DFT results

| Formula | Space group | Case | Theory | Remark | Result |
|---|---|---|---|---|---|
| In4S3Se2Te | Cm, No. 8 | - | r2SCAN meta-GGA | - | DOS near E_F (about ±0.4 eV) 0.057 states/eV per atom |
| Ag5CuSn2 | Fmm2 | Ni substituting for Ag (site 2 of 5), 1 in 20 | r2SCAN meta-GGA | - | DOS near E_F (about ±0.4 eV) 0.298 states/eV per atom |
| Pb3Sc5 | P63/mcm, No. 193 | - | TPSS | - | DOS near E_F (about ±0.4 eV) 0.773 states/eV per atom |
| SnVHf10Sb4 | C2, No. 5 | substitutional Ta on the Hf site (6-fold site), substituted fraction x = 1/20 | SCAN+rVV10 | - | DOS near E_F (about ±0.4 eV) 0.748 states/eV per atom |
| MnCuBaSe3 | Cmcm, No. 63 | neutral Mn interstitial, 36 atoms per supercell | r2SCAN meta-GGA | - | DOS near E_F (about ±0.4 eV) 0.366 states/eV per atom; spin polarization ratio near the Fermi energy 83.19 %; M_tot per cell 31 μ_B; maximum spin magnetic moment on a single atom 4.329 μ_B |
| Al5Cu6W | Cmmm, No. 65 | - | DFT (PBEsol) | - | DOS near E_F (about ±0.4 eV) 0.389 states/eV per atom |
| A15 RhNb3 | - | - | DFT (PBEsol) | - | DOS near E_F (about ±0.4 eV) 0.908 states/eV per atom; polycrystalline shear modulus in the Voigt-Reuss-Hill approximation 92.39 GPa; Young's modulus (Voigt–Reuss–Hill average) 243.2 GPa; elastic stiffness c11 407.9 GPa; elastic stiffness c12 126.4 GPa; elastic stiffness c44 69.26 GPa |
| Ru2N | Pnnm, No. 58 | cell parameters taken from Ru2C | DFT (PBEsol) | - | DOS near E_F (about ±0.4 eV) 0.840 states/eV per atom; max. Γ phonon freq. (computed cell) 639.6 cm^-1 |
| NbFeF6 | Fm-3m, No. 225 | - | DFT (PBEsol) | - | DOS near E_F (about ±0.4 eV) 0.565 states/eV per atom; spin polarization ratio near the Fermi energy -98.70 %; maximum spin magnetic moment on a single atom 3.455 μ_B |
| Mo5ZrC6 | P4/mmm, No. 123 | - | HSE12 | - | DOS near E_F (about ±0.4 eV) 0.427 states/eV per atom |
| SnGaAu4Sb2 | I4/mmm, No. 139 | neutral Ga vacancy defect, 32 atoms per supercell | DFT (PBEsol) | - | DOS near E_F (about ±0.4 eV) 0.448 states/eV per atom |
| tantalum heminitride | P-31m, No. 162 | - | TASK | - | DOS near E_F (about ±0.4 eV) 0.324 states/eV per atom |
| VPdAu | Pmmm | 1 + 1 superlattice | rMS-RPBEl | - | DOS near E_F (about ±0.4 eV) 0.759 states/eV per atom |
| Sc8GeAs5 | I-4, No. 82 | - | DFT-LDA | - | DOS near E_F (about ±0.4 eV) 0.875 states/eV per atom |
| ScFe2Al4 | I4/mmm | Tl substituting for Al, 1 in 16 | r2SCAN meta-GGA | - | DOS near E_F (about ±0.4 eV) 0.508 states/eV per atom; spin polarization ratio near the Fermi energy -16.56 %; M_tot per cell 17.43 μ_B; maximum spin magnetic moment on a single atom 2.455 μ_B |
| Ni3PdTi2ZrP4 | Pm, No. 6 | biaxially strained by +3% in the (001) plane | r2SCAN meta-GGA | - | DOS near E_F (about ±0.4 eV) 0.420 states/eV per atom; strain energy per atom 20.17 meV per atom; average in-plane normal stress (+ tensile, − compressive) 7.434 GPa |
| Cu2RhSc3 | P-3m1, No. 164 | - | HSE06 hybrid DFT | - | DOS near E_F (about ±0.4 eV) 0.526 states/eV per atom |
| Sc3Te4 | Cmmm, No. 65 | substitutional vanadium on the Sc site (site 1 of 2), substituted fraction x = 1/12 | r2SCAN meta-GGA | - | DOS near E_F (about ±0.4 eV) 0.354 states/eV per atom; spin polarization ratio near the Fermi energy -0.32 %; M_tot per cell 2.712 μ_B; maximum spin magnetic moment on a single atom 2.653 μ_B |
| pyrite-type ruthenium oxide | - | substitutional W on the Ru site, substituted fraction x = 1/8 | r2SCAN meta-GGA | - | DOS near E_F (about ±0.4 eV) 0.566 states/eV per atom |
| Ag2FeSiS4 | Pc | spins up-up-down-down | AM05 | - | DOS near E_F (about ±0.4 eV) 0.347 states/eV per atom; maximum spin magnetic moment on a single atom 3.227 μ_B; total energy with respect to the ferromagnetically initialised state -8.954 meV per Fe atom |
| Pt5Ag3 | Amm2, No. 38 | - | r2SCAN meta-GGA | - | DOS near E_F (about ±0.4 eV) 0.747 states/eV per atom |
| Os3Ti2Zr | P-3m1, No. 164 | - | r2SCAN meta-GGA | - | DOS near E_F (about ±0.4 eV) 0.199 states/eV per atom |
| Pt3TiSe6Te2 | P3m1, No. 156 | - | rev-vdW-DF2 | - | DOS near E_F (about ±0.4 eV) 0.447 states/eV per atom; spin polarization ratio near the Fermi energy 6.61 %; maximum spin magnetic moment on a single atom 0.132 μ_B |
| lead(IV) oxide | Pnma, No. 62 | - | r2SCAN meta-GGA | doubtful: the average over energy may be far from the value at the Fermi level itself, and can even change the other way | DOS near E_F (about ±0.4 eV) 0.552 states/eV per atom |
| Al7Ni2Co5 | P-1, No. 2 | neutral Al-on-Co antisite (site 1 of 3), 28 atoms per supercell | DFT (PBEsol) | doubtful: it relaxed to a cell whose proportions differ from the given one's by over 8% | DOS near E_F (about ±0.4 eV) 0.538 states/eV per atom; spin polarization ratio near the Fermi energy 0.29 %; M_tot per cell 0.520 μ_B; maximum spin magnetic moment on a single atom 0.089 μ_B |
| GaCuHf | Pnma, No. 62 | cell parameters taken from HfCuSi | rSCAN | - | DOS near E_F (about ±0.4 eV) 0.495 states/eV per atom |
| Hf3S5Te | P3m1 | - | DFT-LDA | doubtful | DOS near E_F (about ±0.4 eV) 0.198 states/eV per atom |
| Mn3P | I-4 | -0.8% uniaxial strain along [001] | HSE06 hybrid DFT | - | DOS near E_F (about ±0.4 eV) 0.342 states/eV per atom; spin polarization ratio near the Fermi energy -7.15 %; maximum spin magnetic moment on a single atom 3.276 μ_B |
| Ta2Ti3Ge3 | P63/mcm, No. 193 | neutral Ti vacancy defect, 32 atoms per supercell | r2SCAN meta-GGA | - | DOS near E_F (about ±0.4 eV) 0.567 states/eV per atom |
| RhCoNb6 | Pm-3, No. 200 | 1/1 superlattice | DFT-LDA | - | DOS near E_F (about ±0.4 eV) 0.997 states/eV per atom |
| C10Br22 | P-1, No. 2 | biaxially strained by -1.6% in the (100) plane | rVV10 | - | DOS near E_F (about ±0.4 eV) 0.150 states/eV per atom; strain energy per atom 1.217 meV per atom; average in-plane normal stress (+ tensile, − compressive) -0.514 GPa |
| NbV3Pt6Zn2 | I4mm | - | r2SCAN meta-GGA | - | DOS near E_F (about ±0.4 eV) 0.595 states/eV per atom; max. Γ phonon freq. (computed cell) 291.9 cm^-1; mixing energy relative to V2Pt3Zn and Nb2Pt3Zn in the P4/mmm structure 5.797 meV per atom |